Simulation summary

crystal & symmetry & method & remark & piezoelectric strain tensor component d$_{21}$ [pC/N] & piezoelectric strain tensor component d$_{22}$ [pC/N] & piezoelectric strain tensor component d$_{23}$ [pC/N] & piezoelectric strain tensor component d$_{24}$ [pC/N] & piezoelectric strain tensor component d$_{25}$ [pC/N] & piezoelectric strain tensor component d$_{26}$ [pC/N] \\
\hline
hilgardite-1A (Ca$_{2}$B$_{5}$O$_{9}$Cl·H$_{2}$O) & P1 & r2SCAN & signs depend on the cell's orientation & -1.1 & 0.9 & -0.4 & -0.1 & 0.5 & -0.7 \\